Computed values

Li2AgNpO6 (#12) | r2SCAN | c-axis electron effective mass 0.79 mₑ | effective mass of electrons along the crystallographic b axis 0.82 mₑ